DFT results

[GGA-PBEsol] Sn3Si5 (P-43m, #215): density = 4.119 g/cm³, mean distance to the nearest neighbour = 2.468 Å, lattice constant a = 5.850 Å, mean distance from Sn to its 4 nearest neighbours = 2.580 Å, mean distance from Si to its 4 nearest neighbours = 2.508 Å
[r²SCAN+D4] hypochlorous acid (Cc, #9): density = 1.51 g/cm³, energy above competing phases = 175 meV/atom